Calculated properties

| Crystal | Symmetry | Theory | Result |
|---|---|---|---|
| orthorhombic Cu2InVS4 | Ama2 | r2SCAN | hole mass (along c) 1.9 m_e; hole mass (along a) 1.9 m_e; hole mass (along b) 6.8 m_e |
| monoclinic KTl2RhCl6 | P21/c | r2SCAN+rVV10 | energy above hull 33 meV/atom; cohesive energy 3.25 eV/atom; density 4.67 g/cm³; formation energy with spin-orbit coupling -1.281 eV/atom |